Computed values

1. C12H12Fe2O8S2 (P-1): r2SCAN+rVV10 nearest-neighbour bond length d(H–C) 1.09 angstrom, nearest-neighbour bond length d(C–O) 1.14 angstrom, nearest-neighbour bond length d(Fe–C) 1.76 angstrom, nearest-neighbour bond length d(C–S) 1.83 angstrom
2. CaCr<sub>4</sub>O<sub>8</sub> (R-3m, No. 166): r2SCAN+U nearest-neighbour bond length d(Cr–O) 1.92 angstrom, nearest-neighbour bond length d(Ca–O) 2.40 angstrom
3. Zr<sub>6</sub>Cr<sub>7</sub> (C2/m, No. 12): r2SCAN Cr–Cr nearest-neighbor distance 2.56 angstrom, Zr–Zr nearest-neighbor distance 2.83 angstrom, nearest-neighbour bond length d(Zr–Cr) 2.92 angstrom
4. Ca<sub>2</sub>Sc<sub>3</sub>Sb<sub>4</sub> (P2<sub>1</sub>/c, No. 14): r2SCAN+rVV10 nearest-neighbour bond length d(Sc–Sb) 2.90 angstrom, nearest-neighbour bond length d(Ca–Sb) 3.03 angstrom
5. Tl<sub>2</sub>SeI<sub>2</sub>Br<sub>4</sub> (I4/m, No. 87): r2SCAN+rVV10 nearest-neighbour bond length d(Se–Br) 2.58 angstrom, nearest-neighbour bond length d(Se–I) 2.81 angstrom, nearest-neighbour bond length d(Tl–Br) 3.47 angstrom
6. NaAgThBr6 (P42nm): r2SCAN+rVV10 nearest-neighbour bond length d(Th–Br) 2.84 angstrom, nearest-neighbour bond length d(Ag–Br) 2.85 angstrom, nearest-neighbour bond length d(Na–Br) 2.88 angstrom
7. Hf3Co2Zn (P4/mmm): r2SCAN nearest-neighbour bond length d(Hf–Co) 2.74 angstrom, nearest-neighbour bond length d(Hf–Zn) 2.84 angstrom
8. Sc<sub>4</sub>N<sub>3</sub>F<sub>2</sub> (C2/m, No. 12): r2SCAN nearest-neighbour bond length d(Sc–N) 2.10 angstrom, nearest-neighbour bond length d(Sc–F) 2.24 angstrom